Calculated properties

Within r2SCAN + SOC, AlAg$_2$BO$_4$ (I$\bar{4}$) (remark: The undoped crystal's own electrons and holes change the coefficient by 10 μV/K or more up to 10¹⁸ per cm³ at 900 K, and the second set's often at heavier doping and lower temperature too. Those values hang on the gap, and on giving electrons and holes the same relaxation time. r2SCAN usually makes a gap too narrow. HSE06 gives these bands a gap of 2.44 eV; The holes are so heavy that they may hop rather than move in bands, which the calculation assumes) is found to have an intrinsic thermopower at 900 K of -628 uV/K.
CoLuC (P4$_2$/mmc) was studied in r2SCAN meta-GGA (remark: metallic, and in good metals electrons carry most of the heat), where its ratio of bulk to shear moduli (K/G) equals 1.99, its longitudinal elastic wave velocity (v$_l$) equals 5.03 km/s, its transverse sound velocity equals 2.76 km/s, its mean sound speed equals 3.08 km/s, its Debye temperature equals 378 K and its κ$_L$,min equals 1.0 W/mK.
Within DFT (PBEsol), AlGa$_2$PSb$_2$ (Imm2) (remark: without LO-TO splitting) is found to have a top zone-centre optical mode of 377 cm-1.
Within r2SCAN+U+rVV10, VSn$_2$F$_6$ (C2/m) is found to have a 11 component of the elastic stiffness tensor in Voigt notation of 33.6 GPa, a 12 component of the elastic stiffness tensor in Voigt notation of 10.0 GPa, a 13 component of the elastic stiffness tensor in Voigt notation of 20.8 GPa, a 22 component of the elastic stiffness tensor in Voigt notation of 114 GPa, a 23 component of the elastic stiffness tensor in Voigt notation of 44.9 GPa and a 33 component of the elastic stiffness tensor in Voigt notation of 77.2 GPa.
AlGaAg$_2$S$_4$ (I$\bar{4}$) was studied in HSEsol, where its net magnetization equals 0.0 μ_B/atom.
Within r2SCAN meta-GGA, Li3CeS3 (R-3) is found to have a ΔE$_{hull}$ of 29 meV atom⁻¹, an atomisation energy per atom of 4.32 eV atom⁻¹ and a mass per unit volume of 2.93 g/cm^3.
Fe2TiO5 (Cc) was studied in r2SCAN+U, where its maximum altermagnetic spin splitting equals 0.25 eV, its mean altermagnetic spin-splitting energy ⟨ΔE⟩ equals 0.070 eV and its energy gain of the most stable altermagnetic configuration over the lowest non-altermagnetic one equals 8.0 meV per magnetic atom.
Within r2SCAN meta-GGA, RhLa$_5$ (C2/m) is found to have a formation energy per atom of -0.3 eV atom⁻¹.